crystal, space group, system, method, remark, surface energy γ [J/m2]
Ca4P2O, I-42d, (101) surface, r2SCAN+rVV10, may be polar, 0.8
B₃PAsSb, Cm, "(010) slab, d_slab = 8.5 Å", MS1, doubtful: it includes the strain energy of another functional's geometry, 1.4
beryllium aluminum chromium selenide (BeAlCrSe₄), Imma, (100) slab, GGA-PBEsol, -, 0.7
PtKSi₂P, I4mm, (105) slab, GGA-PBEsol, -, 0.7
zinc blende MgS, -, (110) slab, r2SCAN+rVV10, -, 0.8
Li₂NaAsO₄, Pmn2₁, (120) slab, r2SCAN meta-GGA, -, 0.5
Sr2YIrO6, P21/c, (111) surface, r2SCAN meta-GGA, perhaps lowered by a distortion, 1.3
PtBe₄Al intermetallic, P-6m2, (10-10) slab, r2SCAN meta-GGA, -, 1.6
strontium ruthenium iridium silicide (SrRuIrSi₂), I-4m2, "(100) slab, d_slab = 6.2 Å", HSEsol, doubtful: it includes the strain energy of another functional's geometry, 2.1
CdIBr, R3m, (11-20) slab, r2SCAN+rVV10, -, 0.3
WMgSrBaO₆, F-43m, (111) slab, r2SCAN meta-GGA, -, 1.3
Nb₂VAu intermetallic, P4/mmm, "(110) slab, d_slab = 4.6 Å", r2SCAN+SOC, -, 1.9
Fe₄PtNi₃ intermetallic, R3m, "(11-20) slab, d_slab = 3.8 Å", PET-OMat-S (machine-learned potential), -, 2.2
BaRh2, Fd-3m, "(100) surface, ending in half a plane of Rh over Ba", r2SCAN meta-GGA, -, 1.0
Fe₂Ni₃ intermetallic, C2/m, (31-1) slab, r2SCAN meta-GGA, -, 2.2
LaRu₂NiGa₄ intermetallic, R-3m, "(10-10) slab, d_slab = 6.0 Å", HSE06 hybrid DFT, doubtful: it includes the strain energy of another functional's geometry, 1.7
cesium silver protactinium telluride (Cs₂Ag₂PaTe₄), C222, (021) slab, r2SCAN+rVV10, may be polar, 0.4
scandium niobium silicide (ScNbSi), P4/nmm, "(100) slab, d_slab = 3.8 Å", GGA-PBEsol, -, 2.0
aluminum tantalum oxide (AlTaO₃), Cm, (010) slab, r2SCAN meta-GGA, -, 2.2
Ga₂SnBi₂ intermetallic, I4/mmm, (103) slab, r2SCAN+rVV10, perhaps lowered by a distortion, 0.5
SF₇B, I222, (001) slab, r2SCAN+rVV10, -, 0.1
rutile NiF₂, P4₂/mnm, "(100) slab, terminated by F over Ni", r2SCAN+U, -, 0.9
rubidium cadmium bromide (RbCdBr₃), Pnma, (120) slab, r2SCAN meta-GGA, -, 0.2
NaCl-type LaO, -, (211) slab, r2SCAN meta-GGA, -, 1.1
HfAuIn, F-43m, (311) surface, GGA-PBEsol, may be polar, 1.8
Zn₃MgSeTe₃, Cm, "(010) slab, d_slab = 6.4 Å", GGA-PBEsol, -, 0.3
thulium palladium silicide (TmPd₂Si), Pnma, (101) slab, r2SCAN meta-GGA, -, 1.5
IrTaO4, P-421m, (111) surface, r2SCAN meta-GGA, may be polar, 1.8
SrAl₄ intermetallic, I4/mmm, (110) slab, r2SCAN+rVV10, -, 1.1
chromium gallium germanide (Cr₆GaGe), Pm-3, (110) slab, r2SCAN meta-GGA, -, 1.8
Mg₃PdAu₂Ga₃ intermetallic, P-62m, "(10-10) slab, terminated by Mg over Au", r2SCAN meta-GGA, -, 1.1
Tl₂SeBr₆, I4/m, "(101) slab, d_slab = 11.8 Å", r2SCAN+rVV10, doubtful: it includes the strain energy of another functional's geometry, 0.1